{"compound": "MgB2O4", "space_group": "R-3", "method": "r²SCAN", "shear modulus μ [GPa]": 92, "tensile modulus [GPa]": 238}
{"compound": "Ba3LaInS6", "space_group": "R-3c", "method": "r²SCAN+rVV10", "incompressibility [GPa]": 53}
{"compound": "ZrCo4Pt", "space_group": "F-43m", "method": "r²SCAN", "magnetic moment at the Zr site [μB]": -0.34, "magnetic moment at the Co site [μB]": 1.88, "magnetic moment at the Pt site [μB]": 0.23}
{"compound": "TiF", "space_group": "R-3m", "method": "r²SCAN+U+rVV10", "lightness (L*)": 68, "CIELAB a*": 5, "CIE 1976 b* coordinate": -6, "C*": 8}
{"compound": "MnCo2Zn2", "space_group": "R-3m", "method": "r²SCAN", "electric field gradient Vzz at Mn [×10²¹ V/m²]": 3.73, "EFG asymmetry (Mn)": 0.00, "absolute value of eQV_zz/h at the manganese nucleus [MHz]": 29.8, "highest pure quadrupole resonance frequency of manganese [MHz]": 8.94, "electric field gradient Vzz at Co [×10²¹ V/m²]": 2.32, "EFG asymmetry (Co)": 0.00}
{"compound": "Ta6HfRu", "space_group": "I4/mmm", "method": "SCAN+rVV10", "calculated E_gap [eV]": 0.00}
{"compound": "Pu2Cl5", "space_group": "C2/c", "method": "r²SCAN+rVV10", "energy above hull (E_hull) [meV/atom]": 0.0, "cohesive energy per atom [eV atom⁻¹]": 4.50, "theoretical density [g/cm³]": 6.26, "formation energy with SOC [eV atom⁻¹]": -2.440}
{"compound": "La2CuAgAs2O2", "space_group": "P-4m2", "method": "r²SCAN", "electric field gradient Vzz at La [×10²¹ V/m²]": 9.74, "EFG asymmetry (La)": 0.01, "absolute value of eQV_zz/h at the lanthanum nucleus [MHz]": 48.5, "highest pure quadrupole resonance frequency of lanthanum [MHz]": 10.4, "electric field gradient Vzz at Cu [×10²¹ V/m²]": 0.95, "EFG asymmetry (Cu)": 0.00}
{"compound": "Ag2CdSnSTe3", "space_group": "Cm", "system": "under uniaxial strain of -1% in the [010] direction", "method": "r²SCANh", "calculated smallest valence-to-conduction band gap at the same k-point [eV]": 0.672}
{"compound": "ZrTi7N8", "space_group": "Fm-3m", "method": "r²SCAN", "superconducting gap parameter Δ [meV]": 2.1, "relative variation of the superconducting energy gap Δ [%]": 35, "London length λL [nm]": 37, "coherence length in the superconducting state [nm]": 38, "renormalized Sommerfeld coefficient γ0(1 + λep) [mJ/(K² mol of formula units)]": 28, "D(EF) including both spins [per eV per atom]": 0.41}
{"compound": "ZnFeF5", "space_group": "P21/c", "method": "r²SCAN+U", "calculated E_gap [eV]": 3.38}
{"compound": "Mg2TiIn4", "space_group": "I4/mmm", "method": "PBEsol with the coupling to phonons", "electronic heat capacity coefficient γel [mJ/(mol K²)]": 6.17}